Calculated properties

According to r²SCAN+rVV10, LiZr<sub>2</sub>RhIrCuSn<sub>2</sub> [P-4m2, #115] has a cell volume V of 133.1 Å³, a number of formula units Z of 1 and a volume per atom of 16.64 Å³. According to r2SCAN, Al<sub>2</sub>NP [P3m1, #156] has a cell volume V of 59.93 Å³, a number of atoms in the cell of 4 and a volume per atom of 14.98 Å³. At the SevenNet-l3i5 (machine-learned potential) level, Sc<sub>3</sub>SnO<sub>2</sub> [P6<sub>3</sub>/mmc, #194] shows a cell volume V of 187.4 Å³ and a number of formula units Z of 2. At the TM level, In2HfBr2I4 [C2/m] shows a cell volume V of 639.1 Å³ and a number of formula units Z of 2. At the PBEsol level, fcc Au shows a cell volume V (4 atoms) of 67.89 Å³. According to LDA, hexagonal GaP has a cell volume V (4 atoms) of 80.25 Å³. According to PBEsol, AlIn5P6 [P-31m] has a cell volume V of 238.8 Å³ and a number of formula units Z of 1. At the rev-vdW-DF2 level, HfZrTiVS<sub>8</sub> [P2/m, #10] shows a cell volume V of 239.9 Å³ and a number of formula units Z of 1. At the PBEsol level, ordered Cs<sub>0.5</sub>Rb<sub>1.5</sub>PdTe<sub>2</sub> [C2, #5] shows a cell volume V (20 atoms) of 699.6 Å³. According to SevenNet-0 (machine-learned potential), BeCd<sub>4</sub>S<sub>5</sub> [I-4, #82] has a cell volume V of 465.1 Å³, a number of atoms in the cell of 20 and a volume per atom of 23.26 Å³. According to r2SCAN, Ti4CdAg [P4/mmm] has a cell volume V (6 atoms) of 105.9 Å³. According to PET-MAD-S 1.6 (machine-learned potential), B<sub>5</sub>N<sub>3</sub>As<sub>2</sub> [R3m, #160] has a cell volume V (hexagonal axes) of 264.9 Å³ and a number of formula units Z of 3. According to r2SCAN, AlSiAs<sub>3</sub> [Pnma, #62] has a cell volume V (Z = 4) of 407.6 Å³. At the PBE level, CdPbSnS<sub>3</sub> [Pm, #6] shows a cell volume V of 304.2 Å³ and a number of formula units Z of 2. According to HSE03, Ti4GaPb [P-6m2] has a cell volume V (6 atoms) of 104.7 Å³ and a volume per atom of 17.44 Å³. According to HISS, rock-salt CdS [Fm-3m] has a cell volume V of 160.4 Å³, a number of atoms in the cell of 8 and a volume per atom of 20.05 Å³.